{"formula": "Ba₄SbAsCl₂", "sg": "P2/m, No. 10", "xc": "r2SCAN+rVV10 shifted to the HSE06 gap", "RI at 589 nm (along b)": 2.65, "refractive index at 589 nm at 3° to the c axis": 2.77, "index of refraction at 589 nm approximately perpendicular to the bc-plane": 2.87}
{"formula": "La₂Al₂Pb₃Ge", "sg": "P3m1, No. 156", "case": "-0.8% uniaxial strain along [11-20]", "xc": "PET-OMAD-S (machine-learned potential)", "cell volume per atom [Å³ per atom]": 27.6}
{"formula": "(010)-oriented SnGeSeTe surface", "sg": "R3m, No. 160", "case": "6.3 Å film", "xc": "AM05", "remark": "doubtful: it includes the strain energy of another functional's geometry", "surface energy σ [J/m²]": 0.41}
{"formula": "Mg₈IrAg₂", "sg": "Immm, No. 71", "xc": "DFT (r2SCAN)", "Im ε_inter at ħω = 0.5 eV": 94, "Im ε_inter at ħω = 0.75 eV": 65, "Im ε_inter at ħω = 1 eV": 40, "Im ε_inter at ħω = 1.25 eV": 26, "Im ε_inter at ħω = 1.5 eV": 18, "Im ε_inter at ħω = 2 eV": 14}
{"formula": "Dy₂OS₂", "sg": "Pnma, No. 62", "case": "at 600 K", "xc": "DFT (r2SCAN)", "median speed of heat-carrying phonons along the lowest-κ direction [km s⁻¹]": 1.8, "median lifetime of heat-carrying phonons along the direction of lowest thermal conductivity [ps]": 15}
{"formula": "ZrSnS₃", "sg": "Pnma, No. 62", "case": "neutral sulfur-site vacancy (V_S), site 4c at 0.27 0.25 0.22, S-rich", "xc": "r2SCAN+rVV10", "defect formation energy (no ionic relaxation) [eV]": 3.24, "change in total magnetization [μB]": 0.0}
{"formula": "MnCrB₈", "sg": "P2/m, No. 10", "xc": "PET-OMat-S (machine-learned potential)", "VRH shear modulus G [GPa]": 233.1, "Hill-averaged Young's modulus [GPa]": 539.6, "ν (Hill average)": 0.158, "longitudinal wave velocity of the polycrystalline aggregate [km s⁻¹]": 11.39, "transverse sound velocity v_t of the polycrystalline aggregate [km s⁻¹]": 7.260, "Debye temperature from elastic constants [K]": 1227}
{"formula": "PdGeSeS2", "sg": "C2/m", "case": "F on Se's site, in the growth that favours it most", "xc": "r2SCAN+rVV10 with HSE06 band edges", "formation energy at the VBM for charge state +1 [eV]": 0.76, "formation energy at the VBM for charge state 0 [eV]": 1.91, "formation energy at the VBM for charge state -1 [eV]": 3.42}